Simulation summary

1. orthorhombic ordered W0.5Mo0.5 [#65]: PET-OMAD-S (machine-learned potential) unit-cell volume (4 atoms) 62.12 Å³
2. tetragonal Ag3LiSr4Te4F4 [#121]: PET-MAD-S 1.6 (machine-learned potential) unit-cell volume 725.3 Å³, number of atoms in the cell 32
3. monoclinic AgCe2Li3Se6 [#12]: r2SCAN conventional cell volume (Z = 2) 557.0 Å³
4. orthorhombic CuCsS [#63]: r2SCAN+rVV10 unit cell volume 403.8 Å³, number of atoms in the cell 12
5. tetragonal Ra2PoF2 [#139]: r2SCAN+rVV10 conventional cell volume 295.8 Å³, number of formula units Z 2
6. orthorhombic HgAgRbS2 [#67]: r2SCAN+rVV10 unit cell volume (20 atoms) 525.6 Å³, volume per atom 26.28 Å³
7. ZnCdSeTe [Cm]: PBE unit cell volume (24 atoms) 716.6 Å³
8. rock-salt BiLu: WC cell volume (8 atoms) 231.4 Å³, volume per atom 28.92 Å³
9. Te [Cmmm]: LDA unit-cell volume (2 atoms) 62.83 Å³, volume per atom 31.41 Å³
10. Heusler Co2MnSi: r2SCAN cell volume (Z = 4) 175.7 Å³
11. AgSn2Sb [P4/mmm]: PBEsol cell volume 101.9 Å³, number of formula units Z 1
12. hexagonal NbSSe [#187]: LDA cell volume 118.3 Å³, number of formula units Z 2, volume per atom 19.72 Å³